Computed values

| crystal | symmetry | functional | B$_0$ [GPa] |
|---|---|---|---|
| Mn4CoAl5 | P4/mmm | r2SCAN | 98 |